LAK gives Ti4VIr3 [I4/mmm] (remark: doubtful: it includes the strain energy of another functional's geometry) an energy of formation of -0.9 eV/atom.